Simulation summary

With GGA-PBEsol, we obtain for epsilon-dititanium nitride (space group P42/mnm, tetragonal) (+1.6% uniaxial strain along [110]) a λ of 0.335 and a 300 K electron mean free path of 6.016 nm.

In experiments on Zr (hcp, P63/mmc) at ambient pressure, the electron–phonon coupling constant is 0.41. With GGA-PBEsol, we obtain for alpha-zirconium (space group P63/mmc, hexagonal) (at 6 GPa) (remark: doubtful) a λ of 0.799.